Ti2NbMo (#63) was studied in r2SCAN, where its single-crystal elastic constant C44 equals 53.1 GPa, its single-crystal elastic constant C55 equals 6.7 GPa and its single-crystal elastic constant C66 equals 57.4 GPa.
CaLaCrSnO6 (Pc) was studied in r²SCAN+U and HSE06, where its single-crystal elastic constant C46 equals 1.4 GPa.
Within r2SCAN, Pb2Cu7(AsO4)6 (P-1) is found to have a single-crystal elastic constant C24 of 11.5 GPa, a single-crystal elastic constant C25 of -6.2 GPa, a single-crystal elastic constant C26 of 0.9 GPa, a single-crystal elastic constant C34 of 0.1 GPa, a single-crystal elastic constant C35 of -5.8 GPa and a single-crystal elastic constant C36 of 5.2 GPa.
Tl3SbS3 (#160) was studied in r²SCAN+rVV10 and r²SCAN, where its single-crystal elastic constant C11 equals 41.2 GPa, its single-crystal elastic constant C12 equals 14.0 GPa, its single-crystal elastic constant C13 equals 18.8 GPa, its single-crystal elastic constant C33 equals 36.1 GPa, its single-crystal elastic constant C44 equals 9.8 GPa and its single-crystal elastic constant C14 equals -0.4 GPa.
Within r2SCAN, Sc3CuN (Cmcm) is found to have a single-crystal elastic constant C11 of 204 GPa, a single-crystal elastic constant C12 of 68.0 GPa, a single-crystal elastic constant C13 of 66.7 GPa, a single-crystal elastic constant C22 of 173 GPa, a single-crystal elastic constant C23 of 70.3 GPa and a single-crystal elastic constant C33 of 188 GPa.
CuCo(SO4)2 (P21/c) was studied in r²SCAN+U, where its single-crystal elastic constant C44 equals 45.3 GPa, its single-crystal elastic constant C55 equals 39.9 GPa, its single-crystal elastic constant C66 equals 48.4 GPa, its single-crystal elastic constant C15 equals -22.3 GPa, its single-crystal elastic constant C25 equals -5.7 GPa and its single-crystal elastic constant C35 equals -24.8 GPa.
MgPd2Au (P4/mmm) was studied in r2SCAN, where its single-crystal elastic constant C11 equals 180 GPa, its single-crystal elastic constant C12 equals 99.0 GPa, its single-crystal elastic constant C13 equals 134 GPa, its single-crystal elastic constant C33 equals 172 GPa, its single-crystal elastic constant C44 equals 77.5 GPa and its single-crystal elastic constant C66 equals 60.4 GPa.
Within r²SCAN+rVV10, Bi2CuF12 (#2) is found to have a single-crystal elastic constant C44 of 18.8 GPa, a single-crystal elastic constant C55 of 22.8 GPa, a single-crystal elastic constant C66 of 14.9 GPa, a single-crystal elastic constant C14 of -3.3 GPa, a single-crystal elastic constant C15 of -0.1 GPa and a single-crystal elastic constant C16 of -3.4 GPa.
Within r2SCAN, Ba3Sc2NbO9 (#164) is found to have a single-crystal elastic constant C11 of 250 GPa, a single-crystal elastic constant C12 of 89.8 GPa, a single-crystal elastic constant C13 of 95.9 GPa, a single-crystal elastic constant C33 of 257 GPa, a single-crystal elastic constant C44 of 90.8 GPa and a single-crystal elastic constant C14 of -4.6 GPa.
Within r²SCAN+U, Ca2NiRhO6 (#12) is found to have a single-crystal elastic constant C46 of -10.0 GPa.
cubic germanium telluride (#225) was studied in r²SCAN+rVV10, where its single-crystal elastic constant C11 equals 169 GPa, its single-crystal elastic constant C12 equals -3.0 GPa and its single-crystal elastic constant C44 equals 31.4 GPa.
MgNb3O8 (Cm) was studied in r2SCAN, where its single-crystal elastic constant C46 equals 0.6 GPa.
Within r²SCAN+rVV10, Ba2CaIr (#71) is found to have a single-crystal elastic constant C44 of 7.3 GPa, a single-crystal elastic constant C55 of 8.2 GPa and a single-crystal elastic constant C66 of 13.5 GPa.
La2Ni4CuSi3 (#115) was studied in r2SCAN, where its single-crystal elastic constant C11 equals 211 GPa, its single-crystal elastic constant C12 equals 64.4 GPa, its single-crystal elastic constant C13 equals 107 GPa, its single-crystal elastic constant C33 equals 175 GPa, its single-crystal elastic constant C44 equals 60.4 GPa and its single-crystal elastic constant C66 equals 21.3 GPa.
Pd5Sn (#65) was studied in r2SCAN, where its single-crystal elastic constant C11 equals 216 GPa, its single-crystal elastic constant C12 equals 154 GPa, its single-crystal elastic constant C13 equals 139 GPa, its single-crystal elastic constant C22 equals 211 GPa, its single-crystal elastic constant C23 equals 165 GPa and its single-crystal elastic constant C33 equals 212 GPa.
Within r2SCAN, La2IrAuC (#123) is found to have a single-crystal elastic constant C11 of 170 GPa, a single-crystal elastic constant C12 of 53.4 GPa, a single-crystal elastic constant C13 of 49.9 GPa, a single-crystal elastic constant C33 of 383 GPa, a single-crystal elastic constant C44 of 21.3 GPa and a single-crystal elastic constant C66 of 31.6 GPa.
Within r2SCAN, Ca2Pd3ZnAl4 (P-4m2) is found to have a single-crystal elastic constant C11 of 114 GPa, a single-crystal elastic constant C12 of 58.2 GPa, a single-crystal elastic constant C13 of 83.3 GPa, a single-crystal elastic constant C33 of 109 GPa, a single-crystal elastic constant C44 of 21.7 GPa and a single-crystal elastic constant C66 of 20.0 GPa.
Ca2AlF7 (#62) was studied in r2SCAN, where its single-crystal elastic constant C44 equals 32.9 GPa, its single-crystal elastic constant C55 equals 2.0 GPa and its single-crystal elastic constant C66 equals 15.3 GPa.
Within r²SCAN+rVV10, MnPS4 (#12) is found to have a single-crystal elastic constant C44 of 76.3 GPa, a single-crystal elastic constant C55 of 42.4 GPa, a single-crystal elastic constant C66 of 22.8 GPa, a single-crystal elastic constant C15 of -15.6 GPa, a single-crystal elastic constant C25 of -6.4 GPa and a single-crystal elastic constant C35 of -59.7 GPa.
Ba6Sr5Ca (Immm) was studied in r2SCAN, where its single-crystal elastic constant C11 equals 20.0 GPa, its single-crystal elastic constant C12 equals 8.4 GPa, its single-crystal elastic constant C13 equals 2.5 GPa, its single-crystal elastic constant C22 equals 14.7 GPa, its single-crystal elastic constant C23 equals 8.4 GPa and its single-crystal elastic constant C33 equals 20.3 GPa.
Within r2SCAN, Ba2InGe3 (#8) is found to have a single-crystal elastic constant C44 of 22.0 GPa, a single-crystal elastic constant C55 of 23.6 GPa, a single-crystal elastic constant C66 of 44.5 GPa, a single-crystal elastic constant C15 of -0.7 GPa, a single-crystal elastic constant C25 of -1.4 GPa and a single-crystal elastic constant C35 of -7.6 GPa.
Within r²SCAN+rVV10, VCl5 (vanadium pentachloride) (#2) is found to have a single-crystal elastic constant C24 of -2.8 GPa, a single-crystal elastic constant C25 of -0.5 GPa, a single-crystal elastic constant C26 of -1.0 GPa, a single-crystal elastic constant C34 of 2.9 GPa, a single-crystal elastic constant C35 of -0.2 GPa and a single-crystal elastic constant C36 of 0.1 GPa.
Within r2SCAN, Mg2IrBi (#123) is found to have a single-crystal elastic constant C11 of 163 GPa, a single-crystal elastic constant C12 of 45.6 GPa, a single-crystal elastic constant C13 of 46.4 GPa, a single-crystal elastic constant C33 of 59.1 GPa, a single-crystal elastic constant C44 of 2.5 GPa and a single-crystal elastic constant C66 of 37.7 GPa.
Ca2GeAs2 (#14) was studied in r2SCAN, where its single-crystal elastic constant C46 equals -5.9 GPa.
Within r²SCAN+U, MnVP2O7 (C2) is found to have a single-crystal elastic constant C46 of 17.5 GPa.
CaRhF6 (#148) was studied in r2SCAN, where its single-crystal elastic constant C15 equals 7.5 GPa.
Li5V(PO4)2F2 (#14) was studied in r²SCAN+U, where its single-crystal elastic constant C44 equals 42.6 GPa, its single-crystal elastic constant C55 equals 59.6 GPa, its single-crystal elastic constant C66 equals 52.0 GPa, its single-crystal elastic constant C15 equals -3.2 GPa, its single-crystal elastic constant C25 equals 2.2 GPa and its single-crystal elastic constant C35 equals 3.7 GPa.
Sr3Al2Si4 (#12) was studied in r2SCAN, where its single-crystal elastic constant C11 equals 103 GPa, its single-crystal elastic constant C12 equals 32.8 GPa, its single-crystal elastic constant C13 equals 25.3 GPa, its single-crystal elastic constant C22 equals 125 GPa, its single-crystal elastic constant C23 equals 38.3 GPa and its single-crystal elastic constant C33 equals 122 GPa.
Within r2SCAN, MgAg2Au3 (#65) is found to have a single-crystal elastic constant C11 of 142 GPa, a single-crystal elastic constant C12 of 92.7 GPa, a single-crystal elastic constant C13 of 110 GPa, a single-crystal elastic constant C22 of 143 GPa, a single-crystal elastic constant C23 of 110 GPa and a single-crystal elastic constant C33 of 142 GPa.
Ca2Cu3 (#71) was studied in r2SCAN, where its single-crystal elastic constant C44 equals 18.0 GPa, its single-crystal elastic constant C55 equals 13.5 GPa and its single-crystal elastic constant C66 equals 41.9 GPa.
Within r2SCAN, CaMg5 (#65) is found to have a single-crystal elastic constant C11 of 55.1 GPa, a single-crystal elastic constant C12 of 34.7 GPa, a single-crystal elastic constant C13 of 13.5 GPa, a single-crystal elastic constant C22 of 31.7 GPa, a single-crystal elastic constant C23 of 30.1 GPa and a single-crystal elastic constant C33 of 58.0 GPa.
Gd3MoO7 (#62) was studied in r²SCAN+U, where its single-crystal elastic constant C44 equals 57.6 GPa, its single-crystal elastic constant C55 equals 59.7 GPa and its single-crystal elastic constant C66 equals 99.9 GPa.